First-principles data

Compound  Space group  Method  Result  experiment
K2As2P  Fmmm  r2SCAN+rVV10  distance to the convex hull 19 meV/atom; cohesive energy of the solid 2.82 eV atom⁻¹; mass per unit volume 2.88 g/cm3  -
Co5V2O8(OH)4  C2/m  r2SCAN+U  distance to the convex hull 0.0 meV/atom; mass per unit volume 4.37 g/cm3  -
Ba5Zn2(BO3)4F2  C2/c  r2SCAN  distance to the convex hull 0.0 meV/atom; cohesive energy of the solid 5.87 eV atom⁻¹; mass per unit volume 5.00 g/cm3  -
ZnMn4F10  R-3m  r2SCAN+U  distance to the convex hull 50 meV/atom; mass per unit volume 4.66 g/cm3  -
Tl3FeCl6  Cmc21  r2SCAN+U+rVV10  distance to the convex hull 67 meV/atom; mass per unit volume 4.55 g/cm3; E_form (SOC) -1.036 eV atom⁻¹  -
C14H8ClCrHgNO3  P21  r2SCAN+rVV10  distance to the convex hull 365 meV/atom; cohesive energy of the solid 5.20 eV atom⁻¹; mass per unit volume 2.58 g/cm3; E_form (SOC) -0.178 eV atom⁻¹  -
YbMgCdP2  P3m1  r2SCAN  distance to the convex hull 0.0 meV/atom; cohesive energy of the solid 3.26 eV atom⁻¹; mass per unit volume 5.80 g/cm3; E_form (SOC) -0.931 eV atom⁻¹  -
CsBeH3  C2/m  r2SCAN  distance to the convex hull 0.0 meV/atom; cohesive energy of the solid 2.62 eV atom⁻¹; mass per unit volume 2.84 g/cm3  -
CsCeF5  Immm  r2SCAN  distance to the convex hull 94 meV/atom; cohesive energy of the solid 4.99 eV atom⁻¹; mass per unit volume 3.20 g/cm3  -
Ac2GeBr2  P-3m1  r2SCAN+rVV10  distance to the convex hull 0.0 meV/atom; cohesive energy of the solid 4.65 eV atom⁻¹; mass per unit volume 6.31 g/cm3; E_form (SOC) -1.705 eV atom⁻¹  -
Cs2Fe(SO4)2·2H2O  P-1  r2SCAN+U  distance to the convex hull 3 meV/atom; mass per unit volume 3.45 g/cm3  -
Ac3Nb2N5S2  I4/mmm  r2SCAN  distance to the convex hull 0.0 meV/atom; cohesive energy of the solid 6.22 eV atom⁻¹; mass per unit volume 8.04 g/cm3; E_form (SOC) -1.775 eV atom⁻¹  -
K2MgMnCl6  R-3m  r2SCAN+U+rVV10  distance to the convex hull 34 meV/atom; mass per unit volume 2.46 g/cm3  -
C6H8FeN4O3  P-1  r2SCAN+rVV10  distance to the convex hull 391 meV/atom; cohesive energy of the solid 4.60 eV atom⁻¹; mass per unit volume 1.83 g/cm3  -
C22H18Cu4I4N4S2  P-1  r2SCAN+rVV10  distance to the convex hull 238 meV/atom; cohesive energy of the solid 4.82 eV atom⁻¹; mass per unit volume 2.79 g/cm3; E_form (SOC) -0.019 eV atom⁻¹  -
NaLiTl2F8  P2/m  r2SCAN  distance to the convex hull 34 meV/atom; cohesive energy of the solid 3.52 eV atom⁻¹; mass per unit volume 6.55 g/cm3; E_form (SOC) -2.345 eV atom⁻¹  -
ThSe2I2  P-1  r2SCAN+rVV10  distance to the convex hull 0.0 meV/atom; cohesive energy of the solid 4.27 eV atom⁻¹; mass per unit volume 5.75 g/cm3; E_form (SOC) -1.328 eV atom⁻¹  -
InAtBr2  C2/m  r2SCAN+rVV10  distance to the convex hull 3 meV/atom; mass per unit volume 5.76 g/cm3; E_form (SOC) -0.784 eV atom⁻¹  -
CsSb  P212121  r2SCAN+rVV10  distance to the convex hull 0.0 meV/atom; cohesive energy of the solid 2.41 eV atom⁻¹; mass per unit volume 4.57 g/cm3; E_form (SOC) -0.624 eV atom⁻¹  density 4.58 g/cm³ (X-ray)
TlI-type TlBr  -  r2SCAN+rVV10  distance to the convex hull 9 meV/atom; cohesive energy of the solid 2.86 eV atom⁻¹; mass per unit volume 7.22 g/cm3; E_form (SOC) -0.862 eV atom⁻¹  TlBr (Pm-3m): cohesive energy 2.4 eV per atom, density 7.6 g/cm³, formation enthalpy -173.2 kJ/mol (298.15 K)